{"compound": "TaZr5C4Si2", "space_group": "P-3m1, No. 164", "method": "DFT (LDA)", "cell volume V [Å³]": 170.6, "number of atoms in the cell": 12}
{"compound": "RbAuO2", "space_group": "Cmcm", "method": "DFT (r2SCAN)", "conventional cell volume [Å³]": 346.2, "number of atoms in the cell": 16}
{"compound": "Y6Zn3AlGa2", "space_group": "Immm, No. 71", "method": "HISS", "volume of the unit cell [Å³]": 549.2, "number of formula units Z": 2}
{"compound": "ordered Sb2Se1.5S1.5", "space_group": "P2_1/m, No. 11", "method": "r2SCAN+rVV10", "unit cell volume (20 atoms) [Å³]": 528.0}
{"compound": "Na2AgAsO4", "space_group": "I-4, No. 82", "method": "DFT (r2SCAN)", "unit cell volume [Å³]": 223.1, "number of formula units Z": 2, "volume per atom [Å³]": 13.94}
{"compound": "Ag2CuBrCl3", "space_group": "R-3m, No. 166", "method": "r2SCAN+U", "volume of the unit cell (hexagonal axes) [Å³]": 958.4, "number of formula units Z": 6}
{"compound": "BiSbTe3", "space_group": "R3m, No. 160", "method": "PBE+D3(BJ)", "cell volume V (hexagonal axes) [Å³]": 488.4, "number of formula units Z": 3, "volume per atom [Å³]": 32.56}
{"compound": "CdHgS2", "space_group": "I-42d", "method": "WC", "volume of the unit cell [Å³]": 405.3, "number of formula units Z": 4}